Calculations on PdFe₈ (space group #139) with HISS (remark: doubtful: the cell isn't fully relaxed) yield a volume of the conventional unit cell (Z = 2) of 247.3 Å³ and a volume per atom of 13.74 Å³.

With DFT (PBEsol), we obtain for InAl₃SbAs₃ (space group #156) a volume of the conventional unit cell of 204.9 Å³ and a number of atoms in the cell of 8.

Calculations on Ba₂SrZr₃O₉ (space group #164) with DFT (PBE) yield a volume of the conventional unit cell (Z = 1) of 224.8 Å³.

Calculations on Nb2Ru (space group I4/mmm) with HSEsol yield a volume of the conventional unit cell (6 atoms) of 95.99 Å³.

Calculations on WMo2O6 (space group P21/c) with hybrid DFT (HSE06) yield a volume of the conventional unit cell (36 atoms) of 393.8 Å³ and a volume per atom of 10.94 Å³.

With r2SCAN+rVV10, we obtain for CsBaVSe₄ (space group #11) a volume of the conventional unit cell of 456.1 Å³ and a number of formula units Z of 2.

With DFT (r2SCAN), we obtain for Ca₂TiNbO₆ (space group #123) a volume of the conventional unit cell (Z = 1) of 121.8 Å³ and a volume per atom of 12.18 Å³.

Calculations on KIn₂CP (space group #99) with DFT (LDA) (remark: doubtful: it relaxed to a cell whose proportions differ from the given one's by over 8%) yield a volume of the conventional unit cell of 120.3 Å³ and a number of formula units Z of 1.